Q: What does r2SCAN meta-GGA give for SrPd2Al5 (space group Immm, #71)?
A: The C11 is 138 GPa, the C12 is 58.1 GPa, the C13 is 43.3 GPa, the C22 is 154 GPa, the C23 is 61.2 GPa and the C33 is 139 GPa.